Simulation summary

Formula & Space group & Case & Theory & Remark & Result \\
\hline
Ni5PdAl6 & Cmmm & - & r²SCAN & - & L* value 65; a* 3; CIELAB b* -14; chroma C* 14 \\
HfFeRhIn & F-43m & - & r²SCAN & - & fractional change in magnetic moment per fractional change in volume 1.21; B 152 GPa \\
SOI2 & P2_1/c & under 1 GPa & rev-vdW-DF2 & - & length of lattice vector a 9.022 angstrom; b-axis length 6.244 angstrom; lattice parameter c 8.041 angstrom; calculated density 4.472 g/cm3; mean nearest-neighbour distance 2.035 angstrom; average I-site bond length (first coordination sphere) 2.585 angstrom \\
K2WSe4 & Pnma & - & r2SCAN+rVV10 & - & electric field gradient (EFG) Vzz at tungsten nuclei 3.94 ×10²¹ V/m²; (Vxx − Vyy)/Vzz at the W site 0.27 \\
AgCoF3 & R-3c & - & r2SCAN+U and HSE06 & - & high-frequency dielectric constant 2.73; ionic permittivity 7.42; refractive index n 1.65; birefringence magnitude 0.010; reflectance R (hν < Eg) 0.060; optical polarizability 5.48 Å³ per formula unit \\
NbRu6Al5 & Immm & - & r²SCAN & - & electrical resistivity along the a axis at 300 K 17 μΩ cm; electrical resistivity along the b axis at 300 K 17 μΩ cm; c-axis resistivity at 300 K 28 μΩ cm \\
YAu2(SO4)4 & C2/m & - & r²SCAN & - & average on-site force constant of Y 145 N/m; average on-site force constant of Au 349 N/m; average on-site force constant of S 1189 N/m; average on-site force constant of O 371 N/m \\
Ti2MnRh2CoAl2 & P-4m2 & - & PET-OMat-S (machine-learned potential) & without LO-TO splitting & highest phonon wavenumber at q = 0 (without LO–TO splitting) 375 cm^-1 \\
cinnabar-type HgSe & - & Se_i & r2SCAN+rVV10 with HSE06 band edges & - & emission linewidth at 300 K for electron capture by the +1 charge state 0.28 eV \\
CoPtGa8 & Cmmm & - & GGA-PBEsol & - & E_f -0.21 eV/atom \\
CaY2O4 & Fd-3m & - & DD-r2SCANH+SOC & - & calculated Eg 7.16 eV \\
In4GaAl3N8 & P3m1 & B_Al (site 3 of 3), site fraction 1/9 & HSE & - & calculated width of the largest electronic gap close to EF 1.617 eV; calculated energy separation between the highest filled and lowest empty states 1.617 eV \\